DFT results

## ordered InP0.6As0.4 (I-4m2, no. 119)
DFT-PBEsol results
cell volume (20 atoms): 530.0 Å³
volume per atom: 26.50 Å³

## Al1 Au1 Te4 Zn2 (I-42m, no. 121)
HISS results
unit-cell volume: 464.9 Å³
number of atoms in the cell: 16

## As1 B2 N1 (C2/m, no. 12)
r2SCAN+rVV10 results
remark: doubtful: the cells may differ in a second way, such as a distortion that only some of them made, so their differences needn't come from the stated change
cell volume: 172.8 Å³
number of atoms in the cell: 16

## Bi2 O6 Ti1 Zn1 (I4mm, no. 107)
r2SCAN+U results
unit-cell volume: 266.6 Å³
number of formula units Z: 2

## I6 Rb3 Y1 (R-3, no. 148)
PBEsol+D3(BJ)-ATM results
remark: doubtful: it relaxed to a cell whose proportions differ from the given one's by over 8%
conventional cell volume (hexagonal axes): 1356 Å³
number of formula units Z: 3
volume per atom: 45.20 Å³

## Fe2 Na3 O6 Sb1 (C2/m, no. 12)
PBE+U results
unit-cell volume (24 atoms): 285.1 Å³

## GaAl6P3As4 (C2/m)
DFT (LDA) results
volume of the unit cell: 474.5 Å³
number of atoms in the cell: 28

## zincblende SiGe
DFT-PBE results
volume of the conventional unit cell: 175.4 Å³
number of formula units Z: 4